1. Mo$_2$OBr$_2$ in C2/m, No. 12: r2SCAN+U+rVV10 volume of the unit cell 231.1 Å³, number of atoms in the cell 10
2. mercury telluride (HgTe) in P$\bar{1}$, No. 2: r²SCAN volume of the unit cell 400.3 Å³, number of atoms in the cell 12, volume per atom 33.36 Å³
3. RhSiTe in P-3m1: r2SCAN+D4 volume of the unit cell 123.3 Å³, number of atoms in the cell 6
4. Zn$_9$Al$_4$Sb$_4$Se$_9$ in I$\bar{4}$, No. 82: r²SCAN volume of the unit cell 1287 Å³, number of formula units Z 2
5. germanium difluoride (GeF$_2$) in P4$_1$2$_1$2, No. 92: GGA-PBEsol volume of the unit cell (12 atoms) 192.3 Å³
6. Pt2Mo-type MoNi$_2$ in Immm, No. 71: GGA-PBEsol volume of the unit cell (Z = 2) 71.29 Å³, volume per atom 11.88 Å³
7. CeTiGe$_2$ in P2$_1$/c, No. 14: r²SCAN volume of the unit cell 983.5 Å³, number of formula units Z 12
8. LiY3Pd2 in Fd-3m: r²SCAN volume of the unit cell (96 atoms) 2116 Å³